Q: What does PET-MAD-S 1.6 (machine-learned potential) give for ZrVCSn [Pmm2]?
A: The volume of the unit cell is 76.10 Å³ and the number of formula units Z is 1.

Task: estimate the PET-MAD-S 1.6 (machine-learned potential) result for As4CdSi2Zn [I-4, #82].
Answer: volume of the unit cell (16 atoms) 363.6 Å³ and volume per atom 22.73 Å³

Q: What does r²SCAN give for Tl2NbO3F [I4mm]?
A: The volume of the unit cell (14 atoms) is 237.0 Å³ and the volume per atom is 16.93 Å³.

Task: estimate the r²SCAN+U result for FeK3O4 [I-42m, #121].
Answer: volume of the unit cell 319.8 Å³, number of atoms in the cell 16 and volume per atom 19.99 Å³

Task: estimate the PBEsol+SOC result for zinc-blende PoZn.
Answer: volume of the unit cell (Z = 4) 252.5 Å³

Q: What does r²SCAN+rVV10 give for C20H40CoN4O12 [P-1, #2]?
A: The volume of the unit cell is 663.7 Å³ and the number of formula units Z is 1.

Task: estimate the r²SCAN+D3(BJ) result for HfTe6Ti [Pm, #6].
Answer: volume of the unit cell 225.0 Å³ and number of formula units Z 1

Task: estimate the r²SCAN result for GeSe2 [P4_12_12, #92].
Answer: volume of the unit cell (12 atoms) 334.8 Å³